Q: What does DFT (PBEsol) give for YZnAsO [R-3m, No. 166]?
A: The unit cell volume (hexagonal axes, 24 atoms) is 407.6 Å³.

Q: What does r2SCAN meta-GGA give for MnThTe3 [Cmcm, No. 63]?
A: The conventional cell volume is 600.8 Å³, the number of formula units Z is 4 and the volume per atom is 30.04 Å³.

Q: What does r2SCAN meta-GGA give for Cu2Al2TeS3 [C2, No. 5]?
A: The conventional cell volume is 325.0 Å³ and the number of atoms in the cell is 16.

Q: What does DFT-LDA give for CrCo2 [P63/mmc, No. 194]?
A: The cell volume is 60.04 Å³, the number of atoms in the cell is 6 and the volume per atom is 10.01 Å³.

Task: estimate the r2SCAN meta-GGA result for Sr2MgPt2 [Immm].
Answer: unit cell volume (Z = 2) 246.7 Å³

Q: What does DFT (PBE) give for SnSi2CGe2 [Imm2]?
A: The unit-cell volume (Z = 2) is 235.9 Å³.

Task: estimate the r2SCAN meta-GGA result for La2Pd5PtGa [Cm, No. 8].
Answer: unit cell volume 343.3 Å³ and number of formula units Z 2

Q: What does HSE06 hybrid DFT give for CuBe2AlSe4 [Pc, No. 7]?
A: The unit cell volume (16 atoms) is 309.6 Å³.

Task: estimate the r2SCAN meta-GGA result for Ba3Ir2O7 [I4/mmm].
Answer: volume of the unit cell (24 atoms) 346.1 Å³

Q: What does r2SCAN meta-GGA give for CsNaHgF6 [P3m1, No. 156] (remark: doubtful: two programs disagree under PBEsol)?
A: The unit cell volume is 171.2 Å³, the number of formula units Z is 1 and the volume per atom is 19.02 Å³.

Q: What does DFT (PBEsol) give for HfIn2N3 [Immm]?
A: The conventional cell volume (Z = 2) is 155.6 Å³ and the volume per atom is 12.97 Å³.

Q: What does DFT (PBEsol) give for ZrTiO4 [I-4m2]?
A: The unit cell volume (12 atoms) is 152.6 Å³.

Task: estimate the HSE06 hybrid DFT result for zircon LuVO4.
Answer: cell volume 307.4 Å³, number of atoms in the cell 24 and volume per atom 12.81 Å³

Task: estimate the HSE06 hybrid DFT result for Cu3N [Pm-3m, No. 221].
Answer: unit cell volume 55.66 Å³, number of formula units Z 1 and volume per atom 13.91 Å³

Task: estimate the DFT (PBEsol) result for Pb3Zn2Te5 [R-3m, No. 166].
Answer: unit cell volume (hexagonal axes, Z = 3) 859.4 Å³ and volume per atom 28.65 Å³

Q: What does r2SCAN meta-GGA give for Y4Pd2ZnGa [R-3m, No. 166]?
A: The unit cell volume (hexagonal axes, Z = 3) is 531.0 Å³.

Task: estimate the DFT (PBEsol) result for Tl2SnCl6 [Fm-3m, No. 225].
Answer: unit cell volume (Z = 4) 960.2 Å³

Q: What does r2SCAN meta-GGA give for NaY2CuS4 [Cmcm, No. 63]?
A: The cell volume V is 691.5 Å³ and the number of atoms in the cell is 32.

Q: What does r2SCAN meta-GGA give for K4Na6Ba2O7 [P-3m1]?
A: The cell volume V is 341.2 Å³ and the number of atoms in the cell is 19.

Q: What does r2SCAN meta-GGA give for SrAu4Sn [F-43m, No. 216]?
A: The cell volume (24 atoms) is 515.3 Å³.

Task: estimate the DFT-LDA result for zinc blende AlAs.
Answer: unit cell volume 181.1 Å³ and number of atoms in the cell 8

Q: What does SevenNet-l3i5+D3(BJ) (machine-learned potential) give for Cd5SeS2Te2 [Cm, No. 8]?
A: The cell volume is 586.8 Å³, the number of formula units Z is 2 and the volume per atom is 29.34 Å³.

Task: estimate the r2SCAN meta-GGA result for CaI2 [Pnnm, No. 58].
Answer: unit cell volume (6 atoms) 251.4 Å³

Q: What does r2SCAN meta-GGA give for CoNi2In2 [P3m1] (remark: doubtful)?
A: The unit cell volume is 78.94 Å³ and the number of formula units Z is 1.